DFT results

We ran r²SCAN on Ag4Au4Sn (I4/mmm) and found that its electrons per atom (filled shells, Sn 5p) is 3.1 and its band centre from the Fermi level (filled shells, Sn 5p) is -3.81 eV.

When Na3IrCl7 (#8) is calculated with r²SCAN+rVV10, the electrons per atom (filled shells, Ir 5d) is 7.1, the band centre from the valence band top (filled shells, Ir 5d) is -3.08 eV, the electrons per atom (filled shells, Cl 3p) is 5.5 and the band centre from the valence band top (filled shells, Cl 3p) is -2.33 eV.